First-principles data

TiTa$_2$Nb$_6$ (C2/m) was studied in r²SCAN, where its imaginary part of the interband dielectric function at 3 eV equals 18 and its imaginary part of the interband dielectric function at 5 eV equals 20. Y$_4$SbTe$_3$ (Cmmm) was studied in r2SCAN+rVV10, where its shortest Y–Sb bond length equals 3.01 Å and its shortest Y–Te bond length equals 3.08 Å. CuAuAs$_2$Te$_2$ (Cc) (temperature: 300) was studied in r2SCAN+rVV10, where its largest eigenvalue of κ$_{lat}$ (r2SCAN, phonon BTE, T = 300 K) equals 2.55 W m⁻¹ K⁻¹, its directionally averaged lattice thermal conductivity κ$_l$ at room temperature for a monoisotopic composition (Peierls–Boltzmann equation, r2SCAN) equals 1.92 W m⁻¹ K⁻¹, its four-phonon (4ph) share of scattering among the phonons responsible for heat transport at room temperature from the Peierls–Boltzmann equation in r2SCAN equals 11.8 %, its r2SCAN BTE mean free path Λ$_{50}$ at 50% thermal conductivity accumulation at room temperature equals 41.7 nm, its aa component of the lattice thermal conductivity tensor at room temperature (BTE with r2SCAN force constants) equals 2.54 W m⁻¹ K⁻¹ and its BTE-calculated b-direction phonon thermal conductivity κ$_{ph}$ at room temperature in r2SCAN equals 1.08 W m⁻¹ K⁻¹. Within r2SCAN with HSE06 band edges, $\mathrm{H_{i}}$ in Li$_3$Zn$_2$SbO$_6$ (C2/m) (in the growth that favours it most) is found to have a formation energy in the +1 charge state with the Fermi level at the valence band maximum of -1.73 eV and a formation energy in the -1 charge state with the Fermi level at the valence band maximum of 6.37 eV.